Formula & Space group & Theory & Result \\
\hline
Bi$_{2}$CoTe$_{5}$ & P$\bar{1}$, triclinic & r2SCAN+rVV10 & cell volume V 1976 Å³; number of atoms in the cell 64 \\
Na$_{2}$AgPS$_{4}$ & I$\bar{4}$2m, tetragonal & r2SCAN & cell volume 331.4 Å³; number of atoms in the cell 16; volume per atom 20.71 Å³ \\
NbSiC2 & P63mc & r2SCAN & cell volume V (Z = 4) 196.5 Å³ \\
Ca$_{2}$AgY & P4mm, tetragonal & r2SCAN & cell volume (Z = 1) 129.3 Å³; volume per atom 32.33 Å³ \\
Bi4SeS5 & R-3m & r2SCAN+rVV10 & unit cell volume (hexagonal axes) 799.5 Å³; number of formula units Z 3; volume per atom 26.65 Å³ \\
CsCl-type ScCu & - & BEEF-vdW & volume of the conventional unit cell 35.00 Å³; number of formula units Z 1 \\
CaSbSe$_{2}$F & P4/nmm, tetragonal & r2SCAN+rVV10 & unit-cell volume (10 atoms) 224.1 Å³ \\
CuAs$_{2}$O$_{6}$ & C2/m, monoclinic & r2SCAN & conventional cell volume (Z = 2) 178.7 Å³; volume per atom 9.930 Å³ \\
rutile-type cobalt(II) fluoride & - & CHGNet 0.3.0 (machine-learned potential) & unit cell volume (6 atoms) 72.59 Å³ \\
NaTlBaO3 & Cc & r2SCAN & unit cell volume 391.2 Å³; number of formula units Z 4 \\
ZrSn$_{3}$SSe$_{7}$ & P3m1, trigonal & HSE06+D3 & volume of the conventional unit cell (Z = 1) 312.4 Å³ \\
Sr$_{2}$CuCl$_{4}$I$_{2}$ & I4/mmm, tetragonal & rVV10 & cell volume V (Z = 2) 580.4 Å³; volume per atom 32.24 Å³ \\
manganese(III) fluoride & Cmcm, orthorhombic & r2SCAN+U & unit cell volume (Z = 4) 191.5 Å³ \\
K2ZnOS & Fmmm & r2SCAN & cell volume (Z = 8) 992.4 Å³ \\
InGa$_{2}$AlSb$_{4}$ & I$\bar{4}$, tetragonal & r2SCAN & cell volume V 488.1 Å³; number of atoms in the cell 16 \\
K2PdBrF3 & Amm2 & r2SCAN & unit cell volume (14 atoms) 281.7 Å³; volume per atom 20.12 Å³ \\
orthorhombic SrSnGeSe3S & Ama2 & r2SCAN & unit cell volume 782.6 Å³; number of formula units Z 4; volume per atom 27.95 Å³ \\
defect chalcopyrite zinc thiogallate & - & PBE & unit cell volume 302.2 Å³; number of formula units Z 2; volume per atom 21.59 Å³ \\
Sr$_{3}$LaMn$_{2}$W$_{2}$O$_{12}$ & P2$_{1}$, monoclinic & r2SCAN+U & volume of the conventional unit cell 523.6 Å³; number of formula units Z 2 \\
LaNi$_{4}$Cd & F$\bar{4}$3m, cubic & r2SCAN & unit cell volume (Z = 4) 361.7 Å³ \\
Na2Sn(OH)6 & R-3 & r2SCAN & cell volume V (hexagonal axes) 427.9 Å³; number of formula units Z 3 \\
Sn3Te2S10 & C2/m & r2SCAN+rVV10 & conventional cell volume 714.9 Å³; number of formula units Z 2; volume per atom 23.83 Å³ \\
Cs$_{4}$Pd$_{2}$Te$_{3}$Se & Pm, monoclinic & r2SCAN & unit cell volume 370.7 Å³; number of formula units Z 1 \\
Ba$_{2}$RhSbO$_{6}$ & Fm$\bar{3}$m, cubic & r2SCAN & volume of the unit cell (Z = 4) 537.2 Å³ \\
Mn$_{3}$Sb & Cmcm, orthorhombic & MACE-MPA-0 (machine-learned potential) & unit-cell volume 233.4 Å³; number of atoms in the cell 16 \\
Li$_{3}$MgCd$_{2}$P$_{3}$ & P3m1, trigonal & r2SCAN & unit cell volume (9 atoms) 166.7 Å³ \\
Be$_{3}$HgSe$_{4}$ & P$\bar{4}$3m, cubic & r2SCAN & unit cell volume 159.9 Å³; number of formula units Z 1; volume per atom 19.99 Å³ \\
lithium gallium telluride & R3m, rhombohedral & PBEsol & unit cell volume (hexagonal axes) 349.4 Å³; number of atoms in the cell 12 \\
HfSSe & P3m1, trigonal & LDA & unit cell volume (3 atoms) 66.10 Å³ \\
VCr2AlB4 & Pmmm & PBEsol & cell volume V (8 atoms) 69.12 Å³ \\
MgAg2TeSe4 & Imma & PBEsol & unit cell volume 690.4 Å³; number of atoms in the cell 32; volume per atom 21.58 Å³ \\
Na$_{2}$SbAsSe$_{4}$ & P1, triclinic & r2SCAN+rVV10 & unit cell volume 212.3 Å³; number of formula units Z 1 \\